Calculated properties

r²SCAN predicts that the (10-1) surface plane of intermetallic La<sub>2</sub>Ni in C2/m has a vacuum work function of 2.5 eV.
r²SCAN+rVV10 with HSE06 band edges gives tetragonal ZnSiAs<sub>2</sub>(100) deposited on cubic ZnSe(100), fit 2 (remark: not checked against measurements) a hole barrier from ZnSiAs<sub>2</sub> into ZnSe of 0.47 eV and an electron barrier from ZnSe into ZnSiAs<sub>2</sub> of -0.17 eV.
r²SCAN predicts that chalcopyrite AgAlSe<sub>2</sub> (remark: signs depend on the cell's orientation) has an ionic part of the EO coefficient r<sub>41</sub> of -1.06 pm/V and an ionic part of the EO coefficient r<sub>63</sub> of -0.89 pm/V.
vdW-DF2 gives intermetallic TaAgGa in P4/nmm an average DOS within approximately ±0.2 eV of the Fermi level of 0.582 states/eV per atom.
r²SCAN gives intermetallic Pd<sub>4</sub>PtCu<sub>3</sub> in Immm a real dielectric function ε<sub>1</sub>(633 nm) of -13 and an imaginary part of the relative permittivity at 633 nm of 18.
r²SCAN gives intermetallic Ti<sub>4</sub>Ir<sub>5</sub>Ga in P4/mmm an electronic density of states at the Fermi level N(E<sub>F</sub>) of 0.72 per eV per atom.
r²SCAN gives barium magnesium gold germanide (Ba<sub>2</sub>MgAu<sub>3</sub>Ge<sub>4</sub>) in P-4m2 an electric field gradient V<sub>zz</sub> at Ba of 5.38 ×10²¹ V/m², a η<sub>Q</sub>(Ba) of 0.19, a magnitude of the Ba quadrupole coupling constant of 30.7 MHz, a highest nuclear quadrupole resonance frequency of barium of 15.4 MHz, an electric field gradient V<sub>zz</sub> at Mg of -0.71 ×10²¹ V/m² and a η<sub>Q</sub>(Mg) of 0.00.
r²SCAN+rVV10 predicts that amorphous Ge43Sb25Se32 (remark: a learned potential made the glass; this method failed its lab check; its conductivities tend to be low) has a κ<sub>AF</sub> at 100 K of 0.170 W m-1 K-1, a κ<sub>AF</sub> at 150 K of 0.181 W m-1 K-1, a κ<sub>AF</sub> at 200 K of 0.186 W m-1 K-1, a κ<sub>AF</sub> at 250 K of 0.188 W m-1 K-1, a κ<sub>AF</sub> at 400 K of 0.190 W m-1 K-1 and a κ<sub>AF</sub> at 500 K of 0.191 W m-1 K-1.